DFT results

When Sc6GeAs2Se3 (space group C2/m) is calculated with r²SCAN, the shear modulus is 58.2 GPa, the Young's modulus is 143 GPa, the Poisson ratio is 0.22, the density is 4.89 g/cm³, the hydrostatic bulk modulus is 86.2 GPa and the universal anisotropy index is 0.37.
We ran r²SCAN on Ag2VCl5Br (space group I4mm) and found that its formation energy is -0.93 eV per atom.
When RbOH (space group #36) is calculated with r²SCAN, the bulk over shear modulus is 2.01, the longitudinal sound speed is 3.46 km/s, the transverse sound speed is 1.90 km/s, the mean sound speed is 2.11 km/s, the Debye temperature is 251 K and the minimum lattice thermal conductivity is 0.64 W/(m K).
When CsHf2(AsO4)3 (space group #167) is calculated with r²SCAN, the formation energy is -2.32 eV per atom.
We ran rSCAN on a (100)-oriented surface of Cs2PdH4 (space group #136) (15.3 Å thick film) and found that its surface electron affinity is 1.26 eV.
When Rb2ZnTe2 (space group #132) is calculated with r²SCAN+rVV10, the volume is 37.7 Å³ per atom.
We ran r²SCAN on CaZn (space group #63) and found that its superconducting temperature at other mu star (0.10) is 0.53 K and its superconducting temperature at other mu star (0.16) is 0.00 K.
We ran r²SCAN, without spin-orbit coupling, over all directions on InAl2N3 (space group Cmc21) and found that its mean electron effective mass is 0.29 electron masses.
We ran HSE on Rb2H2P2O6·2H2O (space group #14) and found that its theoretical least direct gap is 6.68 eV and its theoretical band gap with spin-orbit coupling is 6.68 eV.
When Zr5Ge3 (space group #193) is calculated with BLYP, the volume is 20.8 Å³ per atom.
We ran r²SCAN on Y2Ir2Ga (space group #71) and found that its theoretical band gap with spin-orbit coupling is 0.00 eV.
We ran Boltzmann equation in r²SCAN on InSiO3 (space group P-31m) and found that its ratio of the best direction's lattice thermal conductivity to the worst's at 300 K by the Boltzmann equation in r2SCAN is 1.52, its lattice thermal conductivity in its worst direction at 300 K by the Boltzmann equation in r2SCAN is 19.07 W/(m K), its mean width of the phonons, as a share of their frequency, in r2SCAN at 300 K is 0.9 % and its mean lattice thermal conductivity at 300 K by the Boltzmann equation in r2SCAN is 25.63 W/(m K).
We ran WC on CrFeRhGe (space group #216) and found that its volume is 12.5 Å³ per atom.
When Mg2SnTe4 (space group #121) is calculated with r²SCAN, the mean electron effective mass is 0.53 electron masses.
We ran r²SCAN+U on SrBe2MnF8 (space group #12) and found that its magnetisation is 0.37 T.
When MgTiIn2 (space group #123) is calculated with r²SCAN+rVV10, the shear modulus is 53 GPa and the Young's modulus is 129 GPa.
We ran r²SCAN+U on CaCoGe2O6 (space group C2/c) (at 300 K) and found that its frequency below which heat is carried in 100 nm grains (50%) is 86 cm-1 and its frequency below which heat is carried in 100 nm grains (90%) is 229 cm-1.
When negative charge carriers (e⁻) in wurtzite AlN is calculated with r²SCAN + SOC, the Seebeck coefficient at 300 K (doping 1e+18 per cm³) is -343 μV/K, the Seebeck coefficient at 300 K (doping 1e+19 per cm³) is -160 μV/K and the Seebeck coefficient at 300 K (doping 1e+20 per cm³) is -44 μV/K.
When Fe2Mo3O8 (space group #36) is calculated with r²SCAN+U, the energy above hull is 94 meV/atom and the density is 5.98 g/cm³. In the lab, Fe2Mo3O8 (kamiokite, P63mc) shows a density of 6.02 g/cm³ (X-ray density from cell).
When In3GaO6 (space group Cmc21) is calculated with r²SCAN (remark: signs depend on the cell's orientation), the Pockels coefficient (r13) is -2.47 pm/V, the Pockels coefficient (r23) is -2.46 pm/V, the Pockels coefficient (r33) is -1.12 pm/V, the Pockels coefficient (r42) is -0.83 pm/V and the Pockels coefficient (r51) is -0.54 pm/V.
We ran SevenNet-l3i5 (machine-learned potential) on Y6Ge3Se2S (space group #12) ((001) biaxial strain, ε = +0.75%) and found that its energy relative to the unstrained cell is 0.713 meV/atom and its mean in-plane stress, positive in tension is 0.601 GPa.
When Tl3SbS4 (space group #2) is calculated with r²SCAN+rVV10, the powder d is 0.00 pm/V and the largest d with pump and harmonic polarised alike is 0.00 pm/V.
We ran optPBE-vdW on RuIr2Zn6Pd3 (space group #65) and found that its volume is 14.3 Å³ per atom.
When Eu2SiTe2S2 (space group P21/m) is calculated with HSE, the theoretical band gap is 0.94 eV.